At the r²SCAN+rVV10 level, TiMgBi2O6 in R3 shows an atomic volume of 12.4 Å³ per atom. According to r2SCAN, ScCu2Al3 in P6/mmm has an atomic volume of 15.6 Å³ per atom. At the r2SCAN level, MnFeSe2 in I-42d shows an atomic volume of 23.6 Å³ per atom. At the r²SCAN+U level, Rh2InFe3O9 in R-3c shows an atomic volume of 11.1 Å³ per atom. According to MACE-MPA-0 (machine-learned potential), delta-Ni2Al3 (-1% uniaxial deformation along [11-20]) has an atomic volume of 13.8 Å³ per atom. According to MACE-MPA-0 (machine-learned potential), AlInPSb in R3m (+1.2% uniaxial deformation along [1-100]) has an atomic volume of 27.9 Å³ per atom. According to r2SCAN, AlMnV in I4mm has an atomic volume of 12.6 Å³ per atom. According to PBEsol, ReGaSi in P4/nmm has an atomic volume of 13.6 Å³ per atom.